Simulation summary

We ran r2SCAN on the (101) surface of Fe7SnN2 (P4/mmm) (ending in FeSn over Fe2N) and found that its work function is 4.25 eV. We ran r2SCAN on the (111) surface of CuCr2S4 (Fd-3m) (ending in Cu over 3 S) and found that its work function is 5.92 eV. When hafnium indium carbide MAX phase (10-10) (P63/mmc, No. 194) is calculated with r²SCAN+rVV10, the work function is 3.97 eV. When orthorhombic Ca2Pd2Si (010) (Fdd2, No. 43) (top layer Si, then Ca) is calculated with r2SCAN, the work function is 3.56 eV.